B3In2N3P2 (I-4m2, tetragonal) / PET-OMat-S (machine-learned potential) / volume of the unit cell 269.0 Å³ / number of atoms in the cell 20
Hg2InKSe4 (I222, orthorhombic) / PET-OMAD-S (machine-learned potential) / conventional cell volume (16 atoms) 483.4 Å³
CoCuNiS4Sn (P21/c, monoclinic) / r²SCAN+rVV10 / unit-cell volume 605.8 Å³ / number of atoms in the cell 32
Cd2PbRb2Se4 (C2/m, monoclinic) / DFT (LDA) / cell volume 518.9 Å³ / number of atoms in the cell 18
alpha-tantalum hemicarbide (P-3m1, trigonal) / r²SCAN+SOC / unit cell volume (3 atoms) 41.32 Å³
GeN4OSeSi3 (P1, triclinic) / DFT (r2SCAN) / unit cell volume 130.3 Å³ / number of atoms in the cell 10
TiSn2S2Te2Se2 (C2/m) / rev-vdW-DF2 / volume of the conventional unit cell 468.7 Å³ / number of formula units Z 2
β-lithium phosphate / DFT (r2SCAN) / unit cell volume (Z = 2) 153.3 Å³
CaCs2F6Mg (Fm-3m, cubic) / DFT (LDA) / unit-cell volume 621.2 Å³ / number of atoms in the cell 40
tetragonal PbTiO3 (P4mm) / DFT (r2SCAN) / conventional cell volume 66.22 Å³ / number of atoms in the cell 5 / volume per atom 13.24 Å³
Y2RhAuC (P4/mmm) / DFT (r2SCAN) / volume of the conventional unit cell 95.70 Å³ / number of atoms in the cell 5
3R-MoSSe (R3m, rhombohedral) / PBE+D3(BJ) / unit cell volume (hexagonal axes, Z = 3) 165.1 Å³
AlInO3 (R3c, rhombohedral) / DFT (r2SCAN) / unit cell volume (hexagonal axes) 305.2 Å³ / number of formula units Z 6
C3Cr17Y2 (R-3m, rhombohedral) / DFT (PBE) / unit cell volume (hexagonal axes, 66 atoms) 827.0 Å³ / volume per atom 12.53 Å³
scandium niobate (ScNbO4) (Pnc2, orthorhombic) / r²SCAN+D3(BJ)-ATM / cell volume (Z = 2) 139.2 Å³ / volume per atom 11.60 Å³
BrCl4ISTl2 (I4mm, tetragonal) / DFT (LDA) / cell volume 455.4 Å³ / number of formula units Z 2 / volume per atom 25.30 Å³